First-principles data

- Lu2GeO5 in C2/c, no. 15: an optimally tuned hybrid (PBE-based, with a spin-orbit correction) calculated excess of the least direct gap over the band gap, by the optimally tuned hybrid 0.00 eV
- ZnHfN2 in P3m1, no. 156: an optimally tuned hybrid (PBE-based, with a spin-orbit correction) calculated excess of the least direct gap over the band gap, by the optimally tuned hybrid 0.32 eV
- sulphuryl fluoride in P41212, no. 92: an optimally tuned hybrid (PBE-based) calculated excess of the least direct gap over the band gap, by the optimally tuned hybrid 0.03 eV, tuned share of exact exchange at short range 42.9 %, spread of the Wannier function that it's tuned on 1.88 Å²
- otavite (CdCO3) in R-3c: an optimally tuned hybrid (PBE-based, with a spin-orbit correction) calculated excess of the least direct gap over the band gap, by the optimally tuned hybrid 0.82 eV
- ZrSn2O6 in P42/mnm: an optimally tuned hybrid (PBE-based, with a spin-orbit correction) calculated excess of the least direct gap over the band gap, by the optimally tuned hybrid 0.00 eV